Simulation summary

r²SCAN predicts that Fe$_2$Mn$_8$V$_9$ [R-3m, no. 166] has a magnetic moment per formula unit of 4.90 μB.
PBEsol gives Ni3O8 [R-3] (remark: not the ground state) a net moment of 3.62 μB/formula unit.
HSEsol gives Be$_4$CdTe$_5$ [I-4, no. 82] a total magnetic moment of 0.00 μB per formula unit.
r²SCAN predicts that Mn$_2$NiPt$_8$ [C2/m, no. 12] has a magnetic moment of 1.53 μB per formula unit.
PBE+U gives Ni$_6$O$_{12}$W [R-3, no. 148] (remark: another spin order may be lower) a magnetic moment of 6.00 μB/formula unit.
PBEsol gives C$_2$Hf$_3$Zr$_2$ [P3m1, no. 156] a net moment of 0.00 μB/formula unit.
SCAN predicts that B$_4$FeTh [Cmmm, no. 65] (remark: another spin order may be lower) has a net magnetisation per formula unit of 1.89 Bohr magnetons.
r2SCAN+rVV10 predicts that Br$_6$KPuSc [P-31c, no. 163] has a total magnetic moment per formula unit of 6.00 μB.
r²SCAN gives AsNaSe$_2$ [C2/c, no. 15] a magnetic moment of 0.00 μB per formula unit.
r²SCAN predicts that spinel MnO$_4$Ti$_2$ (remark: another spin order may be lower) has a magnetic moment per formula unit of 3.01 μB.
PBE+U gives Ge$_2$NiO$_7$Sr$_2$ [P2$_1$2$_1$2, no. 18] (remark: another spin order may be lower) a total magnetic moment of 2.00 μB per formula unit.
PBEsol gives O$_6$Pb$_3$Ti [P4bm, no. 100] a total spin moment of 0.00 μB per formula unit.